Computed values

## MgCoO2 (P2_1/m)
HSE06 hybrid DFT results
free path beyond which half of the heat is carried at 300 K by the Boltzmann equation in HSE06: 89.3 nm
share of the heat-carrying phonons' scattering that is by four-phonon collisions at 300 K by the Boltzmann equation in HSE06: 4.8 %

## InV3O8 (P1)
HSE06 hybrid DFT results
free path beyond which half of the heat is carried at 300 K by the Boltzmann equation in HSE06: 21.7 nm
share of the heat-carrying phonons' scattering that is by four-phonon collisions at 300 K by the Boltzmann equation in HSE06: 6.8 %
share of the lattice thermal conductivity in HSE06 at 300 K that is left in grains of 50 nm: 66.8 %